Simulation summary

| compound | space group | case | theory | remark | result | experimental value |
|---|---|---|---|---|---|---|
| Rh3ZrY2 | P-3m1 | - | PET-OMat-S (machine-learned potential) | - | formation energy -0.80 eV/atom | - |
| C14H28CuN2O12S2 | P-1 | - | r2SCAN+rVV10 | - | mean Bader basin volume (N) 13.3 Å³; mean Bader basin volume (H) 4.3 Å³; mean Bader basin volume (Cu) 9.7 Å³; mean Bader basin volume (C) 10.9 Å³; mean Bader basin volume (O) 17.2 Å³; mean Bader basin volume (S) 3.6 Å³ | - |
| diplatinum silicide (Pt2Si) | P31m | substitutional Nb on the Pt site (NbPt) (11-fold site), 1 of 18 replaced | r2SCAN | - | density of states within about 0.4 eV of the Fermi level 0.288 states/eV per atom | - |
| Zn2ScSr | P4/mmm | - | r2SCAN | - | unscreened plasma energy of free electrons 4.04 eV; least unscreened plasma energy over polarisations 1.67 eV; lowest plasmon 11.61 eV; plasmonic quality −ε1/ε2 at 633 nm 0.17; sunlight absorbed by an opaque piece 42 %; daylight through a 10 nm film 32 % | - |
| molybdenum dinitride (MoN2) | P6_3/mmc | absolute temperature 600 K | r2SCAN | - | lattice thermal conductivity within one 100 nm grain (a) 33 W/(m K); lattice thermal conductivity within one 100 nm grain (b) 33 W/(m K); lattice thermal conductivity within one 100 nm grain (c) 28 W/(m K) | - |
| KGe3SbO9 | P-6c2 | - | r2SCAN | - | energy above hull 19 meV/atom; cohesive energy 4.71 eV/atom; density 4.10 g/cm³; formation energy with spin-orbit coupling -1.808 eV/atom | - |
| ZrWIr6 | P4/mmm | - | mBEEF | - | formation energy -0.60 eV/atom | - |
| Zr6RhSn | Pm-3 | - | r2SCAN | - | lattice constant a 5.524 Å | - |
| Sn3In5AuPd3 | Cm | - | SevenNet-0 (machine-learned potential) | - | lowest optical phonon at the zone centre (negative if imaginary) 47.60 cm⁻¹ | - |
| MoW2Ta | Imm2 | - | r2SCAN | - | states at the Fermi level per eV per atom of its element (Ta 5d) 0.28; states at the Fermi level per eV per atom of its element (W 5d) 0.27; states at the Fermi level per eV per atom of its element (Mo 4d) 0.31 | - |
| SnAg2Se3 | Imm2 | (010) slab, film 18.9 angstroms in thickness | HSE06 | doubtful: it includes the strain energy of another functional's geometry | surface energy 0.15 J/m2 | - |
| SnPd5Y | P4/mmm | - | r2SCAN | - | shear modulus 47 GPa; Young's modulus 127 GPa | - |
| lithium metasilicate (Li2SiO3) | Cc | - | r2SCAN+D3(BJ)-ATM | doubtful: it includes the strain energy of another functional's geometry | formation energy -2.73 eV/atom | Li2SiO3 (Cmc21): formation enthalpy -1648.1 kJ/mol (298 K) |
| UGa2BaCl8 | Pmmm | - | r2SCAN+rVV10 shifted to the HSE06 gap | - | refractive index at 589 nm (along a) 2.13; refractive index at 589 nm (along b) 2.09; refractive index at 589 nm (along c) 2.05 | - |
| TlPr | Pm-3m | - | r2SCAN | - | resistivity rise at 300 K 0.34 % per K; resistivity at 77 K 8.5 μΩ cm; resistivity of 8nm wire along best of three axes at 300 K 76 μΩ cm; current weighted mean free path at 300 K 11 nm; Drude lifetime at 300 K 11 fs; electronic thermal conductivity by Wiedemann Franz at 300 K 19 W/(m K) | - |
| chromium diphosphide (CrP2) | C2/m | Cr–P antisite pair, charge: 0 | r2SCAN | - | energy to exchange two nearby atoms 4.54 eV | - |
| Na4TeO5 | P-1 | - | r2SCAN | - | bulk modulus 66 GPa | - |
| forsterite (Mg2SiO4) | Pnma | - | r2SCAN | no self-trapped carrier was found | electron self-trapping energy 0.00 eV; self-trapping energy of an electron on a metal or metalloid 0.00 eV | - |
| sphalerite zinc selenide | - | complex of substitutional N on the Se site and H at an interstitial site (N_Se–H_i) | HSE06 | - | binding energy (positive if they attract) (N_Se(-1) + H_i(+1) → N_Se–H_i(0)) 2.19 eV | - |
| Ba4Zr3TiO12 | P4/mmm | (001) surface, ending in BaO over TiO2, from the bulk band edges | HSE06 | - | surface electron affinity 0.75 eV | - |
| TiAgTlBr6 | P312 | - | r2SCAN+rVV10 | - | band centre from the valence band top (filled shells, Ti 3d) -3.27 eV; electrons per atom (filled shells, Br 4p) 5.4; band centre from the valence band top (filled shells, Br 4p) -2.62 eV | - |
| U4Al7Si5 | I4/mmm | - | r2SCAN | - | interband ε2 (0.5 eV) 109; interband ε2 (0.75 eV) 65; interband ε2 (1 eV) 47; interband ε2 (1.25 eV) 36; interband ε2 (1.5 eV) 31; interband ε2 (2 eV) 22 | - |
| PdKRbSe2 | Imm2 | - | HSE06 | - | calculated band gap 1.74 eV | - |
| Sc3Pd3In2Sn | Amm2 | - | r2SCAN | - | bulk modulus 109 GPa | - |
| AlGaPd4Zr2 | P-3m1 | - | r2SCAN | - | volume 17.1 Å³/atom | - |
| FeGd2SbO7 | Imma | - | r2SCAN+U | - | electron mass (along c) 3.1 m_e; electron mass (along b) 3.9 m_e; electron mass (along a) 4.1 m_e | - |
| SnAu6Li5 | Immm | - | r2SCAN | - | electrons per atom (filled shells, Au 5d) 9.8; band centre from the Fermi level (filled shells, Au 5d) -4.50 eV; electrons per atom (filled shells, Sn 5s) 1.6; band centre from the Fermi level (filled shells, Sn 5s) -7.49 eV; electrons per atom (filled shells, Sn 5p) 3.2; band centre from the Fermi level (filled shells, Sn 5p) -3.68 eV | - |
| TaN | P-62m | +2.4% shear strain between [1-100] and [11-20] | LDA | - | density of states within about 0.2 eV of the Fermi level 0.106 states/eV per atom | - |
| rock-salt strontium sulfide | Fm-3m | substitutional P on the S site (PS) | r2SCAN+rVV10 with HSE06 band edges | - | emission width at 300 K (electron capture at charge 0) 0.39 eV | - |
| OsTe2 | Pnnm | holes | HSE06+SOC | - | highest power factor over relaxation time (with a coefficient of at least 100 microvolt per K, 300 K) 5.3 ×10¹⁰ W/(m K² s) | - |
| Pb3GeO5 | P2_1 | substitutional F on the O site (FO), 2a position (0.12, 0.69, 0.89), optimal growth conditions for forming this defect | r2SCAN with HSE06 band edges | - | formation energy with Fermi level in mid gap -0.04 eV | - |
| Fe2CuCsI8 | C2/m | - | r2SCAN+U+rVV10 | - | energy above hull 107 meV/atom; density 4.57 g/cm³; formation energy with spin-orbit coupling -0.458 eV/atom | - |